monoclinic indium orthoniobate (InNbO4) by DFT (PBEsol) → orientation-averaged linear thermal expansion coefficient α$_{L}$(300 K) 4.187 ppm/K, mode-averaged Grüneisen parameter at T = 300 K 0.829, C$_{p}$ at 300 K 115.08 J/(mol K), S_298.15 114.48 J/(mol K)
MgCa$_{2}$Sr$_{3}$ (Cmmm) by DFT (r2SCAN) → E$_{hull}$ 60 meV per atom, cohesive energy per atom 1.86 eV atom⁻¹, density of states at the Fermi level 1.20 per eV per atom, Sommerfeld constant without mass enhancement 17.04 mJ/(mol K²), density ρ 2.24 g cm⁻³
Hf2CoAl3 (P63/mmc) by PBEsol+DMFT → electronic specific-heat coefficient γ 28.092 mJ/(mol K²)
Sn$_{5}$Pt$_{3}$Ca$_{2}$ (Cmc2$_{1}$) by DFT (r2SCAN) → E$_{hull}$ 0.0 meV per atom, cohesive energy per atom 4.52 eV atom⁻¹, density of states at the Fermi level 0.25 per eV per atom, Sommerfeld constant without mass enhancement 5.8 mJ/(mol K²), density ρ 9.49 g cm⁻³, formation enthalpy with spin-orbit coupling -0.755 eV atom⁻¹
hafnium metal (Hf) (P6/mmm) by DFT (r2SCAN) → isochoric molar heat capacity at 50 K 12.3 J/(mol K), isochoric molar heat capacity at 100 K 20.4 J/(mol K), isochoric molar heat capacity at 200 K 23.7 J/(mol K), isochoric molar heat capacity at 298 K 24.4 J/(mol K), isochoric molar heat capacity at 600 K 24.8 J/(mol K), isochoric molar heat capacity at 1000 K 24.9 J/(mol K); vs experiment: Hf (α, hcp, P63/mmc): heat capacity 26.1 J/(mol K) (298 to 373 K)
InMgSb (Pnma) by r2SCAN+rVV10 → isochoric molar heat capacity at 50 K 37.5 J/(mol K), isochoric molar heat capacity at 100 K 57.6 J/(mol K), isochoric molar heat capacity at 200 K 69.3 J/(mol K), isochoric molar heat capacity at 298 K 72.3 J/(mol K), isochoric molar heat capacity at 600 K 74.1 J/(mol K), isochoric molar heat capacity at 1000 K 74.7 J/(mol K)
Pt$_{3}$Rh$_{3}$Ru$_{2}$ (Immm) by DFT (r2SCAN) → E$_{hull}$ 9 meV per atom, cohesive energy per atom 5.78 eV atom⁻¹, density of states at the Fermi level 0.99 per eV per atom, Sommerfeld constant without mass enhancement 18.56 mJ/(mol K²), density ρ 16 g cm⁻³, formation enthalpy with spin-orbit coupling -0.036 eV atom⁻¹
molybdenum sulfoselenide (MoSeS) (P$\bar{3}$m1) by r2SCAN+rVV10 → vibrational entropy S$_{vib}$ at T = 50 K 4.8 J/(mol K), vibrational entropy S$_{vib}$ at T = 100 K 18.6 J/(mol K), vibrational entropy S$_{vib}$ at T = 200 K 49.5 J/(mol K), vibrational entropy S$_{vib}$ at T = 298 K 74.1 J/(mol K), vibrational entropy S$_{vib}$ at T = 600 K 122.7 J/(mol K), vibrational entropy S$_{vib}$ at T = 1000 K 160.2 J/(mol K)
TiGeF$_{6}$ (Cc) by a learned potential, harmonic, at constant volume, on a structure that the potential relaxed and DFT didn't → constant-volume heat capacity C$_{V}$ at 298 K (MLIP, harmonic approximation) 164.8 J/(mol K)
amorphous Fe$_{64}$B$_{29}$Sc$_{7}$ by DFT (r2SCAN) (remark: a learned potential made the glass) → vibrational entropy (300 K) 2.74 k_B per atom, zero-point vibrational energy 54.6 meV per atom
MoHf$_{2}$SiC$_{4}$ (P3m1) by PBEsol+DMFT → electronic specific-heat coefficient γ 8.528 mJ/(mol K²)
GaCoMo (I4mm) by DFT (r2SCAN) → E$_{hull}$ 103 meV per atom, cohesive energy per atom 4.46 eV atom⁻¹, density of states at the Fermi level 0.45 per eV per atom, Sommerfeld constant without mass enhancement 3.15 mJ/(mol K²), density ρ 9.46 g cm⁻³
HfPd2Cu (P4/mmm) by DFT (r2SCAN) → minimum optical phonon frequency ω$_{min}$ at the Γ point (imaginary modes negative) 103.4 1/cm, orientation-averaged linear thermal expansion coefficient α$_{L}$(300 K) 12.09 ppm/K, mode-averaged Grüneisen parameter at T = 300 K 2.395, C$_{p}$ at 300 K 101.32 J/(mol K), S_298.15 158.80 J/(mol K)
BaSrAu (C2/m) by r2SCAN+rVV10 → E$_{hull}$ 26 meV per atom, cohesive energy per atom 3.18 eV atom⁻¹, density of states at the Fermi level 0.80 per eV per atom, Sommerfeld constant without mass enhancement 5.67 mJ/(mol K²), density ρ 6.19 g cm⁻³, formation enthalpy with spin-orbit coupling -0.518 eV atom⁻¹
Ti3SiC (Cmcm) by PBEsol+DMFT at 600 K with a fixed double counting → magnetic-ion share of the DMFT DOS at the gap edge where that share is smaller (0 if gapless or if a wide band sets the gap) 0.00 %, electronic heat capacity coefficient by DMFT 9.15 mJ/(mol K²)
In5GaSn4 (P4/mmm) by DFT (r2SCAN) → E$_{hull}$ 128 meV per atom, cohesive energy per atom 2.66 eV atom⁻¹, density of states at the Fermi level 0.50 per eV per atom, Sommerfeld constant without mass enhancement 11.8 mJ/(mol K²), density ρ 7.10 g cm⁻³, formation enthalpy with spin-orbit coupling 0.128 eV atom⁻¹